Calculations on LiTlO2 (I41/amd, no. 141) with r2SCANh yield a volume of the unit cell (16 atoms) of 188.8 Å³.
Calculations on Re4S3Se5 (P3m1) with SCAN+rVV10 yield a volume of the unit cell (12 atoms) of 240.0 Å³ and a volume per atom of 20.00 Å³.
Calculations on CsAgF4 (I4/mcm, no. 140) with r2SCANh yield a volume of the unit cell (24 atoms) of 493.9 Å³.
Calculations on MoAlSi (P3212, no. 153) with r²SCAN yield a volume of the unit cell (Z = 3) of 127.4 Å³.
Calculations on FeGa (Pm-3m, no. 221) with PBEsol yield a volume of the unit cell (2 atoms) of 23.26 Å³.
With r2SCAN+rVV10, we obtain for FrK2Au3Sb2 (R-3m, no. 166) a volume of the unit cell (hexagonal axes, Z = 3) of 758.4 Å³.
Calculations on LuTaP2 (P63/mmc, no. 194) with r²SCAN yield a volume of the unit cell (Z = 2) of 143.4 Å³.
Calculations on Hg2MgZnSe4 (C2) with PBEsol yield a volume of the unit cell of 423.2 Å³ and a number of formula units Z of 2.
With r²SCAN, we obtain for RuGa (Immm) a volume of the unit cell of 113.9 Å³, a number of atoms in the cell of 8 and a volume per atom of 14.24 Å³.
Calculations on In2Ga2As3P (C2, no. 5) with HSE06 yield a volume of the unit cell of 397.6 Å³, a number of formula units Z of 2 and a volume per atom of 24.85 Å³.
Calculations on SrAl6Si4 (R-3c, no. 167) with PBEsol yield a volume of the unit cell (hexagonal axes) of 1194 Å³ and a number of atoms in the cell of 66.
With PBE, we obtain for TiSnO4 (Cmmm, no. 65) a volume of the unit cell of 139.1 Å³ and a number of atoms in the cell of 12.
With LDA, we obtain for Tl4Ta2S11 (P-1, no. 2) a volume of the unit cell (34 atoms) of 796.3 Å³ and a volume per atom of 23.42 Å³.
Calculations on Na5Sc3Mo2Te10 (C2/m, no. 12) with r²SCAN yield a volume of the unit cell of 1134 Å³, a number of formula units Z of 2 and a volume per atom of 28.34 Å³.
Calculations on Na3ZnAlS4 (I41cd, no. 110) with r2SCANh yield a volume of the unit cell of 3063 Å³, a number of atoms in the cell of 144 and a volume per atom of 21.27 Å³.
With r²SCAN, we obtain for Zn3N2 (Pnma, no. 62) a volume of the unit cell (20 atoms) of 218.2 Å³.
Calculations on hcp Re with PBEsol yield a volume of the unit cell (2 atoms) of 29.10 Å³ and a volume per atom of 14.55 Å³.
With LDA, we obtain for CdZnS2 (R3m, no. 160) a volume of the unit cell (hexagonal axes) of 257.3 Å³, a number of atoms in the cell of 12 and a volume per atom of 21.44 Å³.
With r2SCAN+rVV10, we obtain for Tl2WCl6 (I4/mmm, no. 139) a volume of the unit cell of 466.4 Å³ and a number of atoms in the cell of 18.
With r²SCAN, we obtain for YCo3Ni2 (P6/mmm, no. 191) a volume of the unit cell (6 atoms) of 81.72 Å³.
Calculations on Ta3WNi4B4 (Pm, no. 6) with r²SCAN yield a volume of the unit cell (Z = 1) of 128.0 Å³.
With HSE06, we obtain for Li3SbS4 (I-43m, no. 217) a volume of the unit cell of 319.5 Å³ and a number of formula units Z of 2.
With r²SCAN, we obtain for CoPtO4 (Fdd2) a volume of the unit cell (Z = 8) of 463.2 Å³.
With PBEsol, we obtain for InAuN2 (R-3m, no. 166) a volume of the unit cell (hexagonal axes) of 149.3 Å³, a number of atoms in the cell of 12 and a volume per atom of 12.44 Å³.